Computed values

Compound & Symmetry & Theory & Result \\
\hline
cubic FrYbCl3 & Pm-3m, #221 & r2SCAN+rVV10 & dNN(Yb–Cl) 2.69 Å; dNN(Fr–Cl) 3.81 Å \\
cubic ZrNi4Sb & F-43m, #216 & DFT-r2SCAN & Ni–Ni nearest-neighbor distance 2.42 Å; dNN(Zr–Ni) 2.85 Å; dNN(Ni–Sb) 2.86 Å \\
orthorhombic SrFePu2N4 & Cmcm, #63 & DFT-r2SCAN & dNN(Fe–N) 1.94 Å; dNN(Pu–N) 2.31 Å; dNN(Sr–N) 2.74 Å \\
monoclinic C6H18F4O2P2Si & P21/c, #14 & r2SCAN+rVV10 & dNN(H–C) 1.09 Å; dNN(P–O) 1.53 Å; dNN(Si–F) 1.68 Å \\
CaBe2Ge2-type ThCo2P2 & - & DFT-r2SCAN & dNN(Co–P) 2.24 Å; dNN(Th–Co) 3.02 Å \\
monoclinic Ba2EuPoO6 & C2/m, #12 & DFT-r2SCAN & dNN(Po–O) 2.11 Å; dNN(Eu–O) 2.27 Å; dNN(Ba–O) 2.67 Å \\
tetragonal Mg30ZnFeO32 & P4/mmm, #123 & r2SCAN+U & dNN(Mg–O) 2.05 Å; dNN(Fe–O) 2.08 Å; dNN(Zn–O) 2.13 Å \\
ZrRuRhZn & Pmmm & DFT-r2SCAN & dNN(Rh–Zn) 2.71 Å; dNN(Zr–Ru) 2.71 Å \\
orthorhombic Sr2CuAg3 & Fmmm, #69 & DFT-r2SCAN & dNN(Cu–Ag) 2.59 Å; dNN(Sr–Ag) 3.34 Å \\
tetragonal MoPd12In3 & P4/mmm, #123 & DFT-r2SCAN & dNN(Mo–Pd) 2.72 Å; Pd–Pd nearest-neighbor distance 2.72 Å; dNN(Pd–In) 2.79 Å \\
rock-salt TaC & Fm-3m & DFT-r2SCAN & dNN(Ta–C) 2.23 Å \\
orthorhombic BaVF5 & P212121, #19 & r2SCAN+U & dNN(V–F) 1.89 Å; dNN(Ba–F) 2.66 Å \\
monoclinic C13H10I2N2O & C2/c, #15 & r2SCAN+rVV10 & dNN(H–N) 1.02 Å; dNN(C–H) 1.08 Å; dNN(C–O) 1.24 Å; C–C nearest-neighbor distance 1.39 Å; dNN(C–I) 2.10 Å \\
Rb3LiPa2Te6 & C2/m & r2SCAN+rVV10 & dNN(Pa–Te) 3.10 Å; dNN(Li–Te) 3.16 Å; dNN(Rb–Te) 3.60 Å \\
trigonal RaMnO2 & P3121, #152 & r2SCAN+U & dNN(Mn–O) 1.98 Å; dNN(Ra–O) 2.79 Å \\
orthorhombic Ca2Pd2ZnAl & Ibam, #72 & DFT-r2SCAN & dNN(Pd–Al) 2.52 Å; dNN(Pd–Zn) 2.60 Å; dNN(Ca–Pd) 3.11 Å \\
tetragonal Mg3HfPd4 & I4/mmm, #139 & DFT-r2SCAN & dNN(Mg–Pd) 2.74 Å; dNN(Hf–Pd) 2.77 Å \\
tetragonal Sc5Mg4Al & P4/mmm, #123 & DFT-r2SCAN & dNN(Sc–Al) 2.97 Å; dNN(Sc–Mg) 3.09 Å \\
cubic NiRuP & F-43m, #216 & DFT-r2SCAN & dNN(Ni–P) 2.31 Å; dNN(Ru–P) 2.31 Å \\
tetragonal SrNiGe2Si & I4mm, #107 & DFT-r2SCAN & dNN(Ni–Si) 2.29 Å; dNN(Ni–Ge) 2.41 Å; dNN(Sr–Si) 3.18 Å \\
Hf2Be2Tl & Cmmm & DFT-r2SCAN & Be–Be nearest-neighbor distance 2.09 Å; dNN(Be–Tl) 2.54 Å; dNN(Hf–Be) 2.64 Å \\
HfNb2Ge & Cmcm & DFT-r2SCAN & Nb–Nb nearest-neighbor distance 2.72 Å; dNN(Nb–Ge) 2.75 Å; dNN(Hf–Ge) 2.77 Å \\
tetragonal La2FeIr4P3 & P-4m2, #115 & DFT-r2SCAN & dNN(Ir–P) 2.36 Å; dNN(Fe–Ir) 2.42 Å; dNN(La–P) 3.15 Å \\
β-RbSmMo2O8 & - & DFT-r2SCAN & dNN(Mo–O) 1.72 Å; dNN(Sm–O) 2.34 Å; dNN(Rb–O) 2.85 Å \\
rhombohedral Rb2BrCl & R-3m, #166 & r2SCAN+rVV10 & dNN(Rb–Cl) 3.29 Å; dNN(Rb–Br) 3.40 Å \\
RaThSb2 & R-3m & r2SCAN+rVV10 & dNN(Th–Sb) 3.21 Å; dNN(Ra–Sb) 3.60 Å \\
Sr2Au5Al5 & Amm2 & DFT-r2SCAN & dNN(Au–Al) 2.53 Å; dNN(Sr–Au) 3.28 Å \\
triclinic CaCr4(PO4)4 & P1, #1 & r2SCAN+U & dNN(P–O) 1.49 Å; dNN(Cr–O) 1.94 Å; dNN(Ca–O) 2.41 Å \\
monoclinic C3H6Cl4CuN2O & P21/c, #14 & r2SCAN+rVV10 & dNN(O–H) 0.97 Å; dNN(N–H) 1.02 Å; dNN(C–H) 1.07 Å; dNN(C–N) 1.33 Å; dNN(C–Cl) 1.68 Å; dNN(Cu–O) 2.03 Å \\
RbSr2Nb3O10 & P4/mmm & DFT-r2SCAN & dNN(Nb–O) 1.76 Å; dNN(Sr–O) 2.62 Å; dNN(Rb–O) 3.16 Å \\
C12H14O4S3 & P-1 & r2SCAN+rVV10 & dNN(C–H) 1.08 Å; C–C nearest-neighbor distance 1.38 Å; dNN(O–S) 1.44 Å; dNN(C–S) 1.73 Å \\
cubic Sc4Sn3 & I-43d, #220 & DFT-r2SCAN & dNN(Sc–Sn) 2.94 Å \\